crystal  space group  case  method  remark  result
baddeleyite (ZrO₂)  -  silicon dopant on a zirconium site, in the growth that favours it most  r2SCAN with HSE06 band edges  further charges may be stable  formation energy at the VBM for charge state +3 0.03 eV; formation energy at the VBM for charge state +2 0.66 eV; formation energy at the VBM for charge state 0 2.83 eV; formation energy at the VBM for charge state -1 7.39 eV; formation energy at the VBM for charge state -2 12.27 eV
CeInSe₂  R3̄m  -  r2SCAN+rVV10  -  magnetization M 0.00 μB/atom